crystal & symmetry & case & method & result \\
\hline
Sr3TeSe2 & P-3m1 & holes & r2SCAN + spin-orbit coupling & maximum power factor divided by relaxation time at 300 K 3.2 ×10¹⁰ W/(m K² s); maximum power factor divided by relaxation time at 600 K 7.8 ×10¹⁰ W/(m K² s); maximum power factor divided by relaxation time at 900 K 14 ×10¹⁰ W/(m K² s) \\
In2Te5 & I4/m & electrons & HSE06 + spin-orbit coupling & peak relaxation-time-normalized power factor at 300 K with S at least 100 μV K⁻¹ in absolute value 18 ×10¹⁰ W/(m K² s) \\
BiSiTe3 & P-31m & hole carriers & HSE06 + spin-orbit coupling & peak relaxation-time-normalized power factor at 300 K with S at least 100 μV K⁻¹ in absolute value 4.7 ×10¹⁰ W/(m K² s); peak relaxation-time-normalized power factor at 600 K with S at least 100 μV K⁻¹ in absolute value 22 ×10¹⁰ W/(m K² s) \\
Ca2W3O8 & Cm & hole carriers & r2SCAN+U + spin-orbit coupling & maximum power factor divided by relaxation time at 300 K 13 ×10¹⁰ W/(m K² s); maximum power factor divided by relaxation time at 600 K 18 ×10¹⁰ W/(m K² s); maximum power factor divided by relaxation time at 900 K 19 ×10¹⁰ W/(m K² s) \\